Simulation summary

formula; space group; theory; result
Ag1 Cd2 F5; P3m1, trigonal; DFT-r2SCAN; "cell volume (Z = 1) 118.7 Å³; volume per atom 14.84 Å³"
cubic barium stannate; -; r2SCANh; "volume of the conventional unit cell 69.85 Å³; number of formula units Z 1"
Ge1 Mn2 Pd2 Si3 Sr2; C2, monoclinic; PET-OMat-S (machine-learned potential); "unit cell volume 361.4 Å³; number of formula units Z 2"
CaNi2F6; P-31m; r2SCAN+U; "conventional cell volume 114.3 Å³; number of formula units Z 1"